First-principles data

formula	symmetry	method	result
P-62m Pd2Si(10-10) on Im-3m W(100), fit 3	-	r²SCAN+rVV10	ideal work of separation (W_sep) 4.44 J m⁻²; minimum interfacial distance 2.41 Å; contact potential difference Φ(film) − Φ(substrate) 0.296 eV
IrRuBaAs2	I-4m2, tetragonal	DFT (r2SCAN)	C11 194 GPa; C12 70.3 GPa; C13 55.4 GPa; C33 109 GPa; C44 28.8 GPa; C66 90.8 GPa